DFT results

| Compound | Symmetry | Functional | Cell volume [Å³] | Number of formula units Z | Volume per atom [Å³] |
|---|---|---|---|---|---|
| MoNbTa$_{14}$ | #65 | r2SCAN | 571.8 | 2 | 17.87 |